Calculated properties

compound, space group, theory, result
MgCoAl₃, "Pnma, No. 62", DFT-r2SCAN, energy above hull 114 meV/atom; cohesive energy 3.62 eV/atom; states at Fermi level 0.60 per eV per atom; unenhanced Sommerfeld coefficient 7.00 mJ/(mol K²); density 3.39 g/cm³
W₃Ge, "Pm3̄n, No. 223", DFT-r2SCAN, energy above hull 176 meV/atom; cohesive energy 6.77 eV/atom; states at Fermi level 0.41 per eV per atom; unenhanced Sommerfeld coefficient 3.84 mJ/(mol K²); density 16.96 g/cm³; formation energy with spin-orbit coupling 0.203 eV/atom